At the DFT (PBEsol) level, Cd1 Mg2 O5 Zn2 (R3m) shows a cell volume V (hexagonal axes) of 378.1 Å³ and a number of atoms in the cell of 30.
At the DFT (PBEsol) level, Mn2FeNi (P4/mmm) (remark: doubtful) shows a cell volume V (Z = 1) of 40.98 Å³.
According to MACE-MPA-0 (machine-learned potential), MnWO4 (P2/c) has a conventional cell volume (Z = 2) of 148.3 Å³.
According to SevenNet-0 (machine-learned potential), GdOF (gadolinium oxyfluoride) (R-3m) has a volume of the conventional unit cell (hexagonal axes, Z = 6) of 255.1 Å³.